Computed values

compound & space group & system & theory & remark & average electron speed at the Fermi level [10⁵ m/s] \\
\hline
HfPd & P4/nmm & - & AM05 & doubtful & 2.562 \\
hcp elemental rhodium & - & - & r²SCAN+rVV10 & doubtful & 3.964 \\
ordered HgGa₀.₅Al₀.₅ & C2/m & - & DFT-LDA & doubtful & 12.05 \\
TaNb₂Al & P4/mmm & - & r²SCAN+SOC & doubtful & 3.124 \\
AgSb & I41/amd & - & HSE06 hybrid DFT & doubtful & 8.898 \\
YZrInGa & P4mm & cell parameters taken from ScZrInGa & OFR2 & doubtful & 3.117 \\
FeCo₃ & Pm-3m & cell parameters taken from TiCo₃ & DFT (PBEsol) & - & 3.188 \\
Ca2PdRh & Fm-3m & on the lattice of Ca2PdAu & DFT-LDA & doubtful & 6.738 \\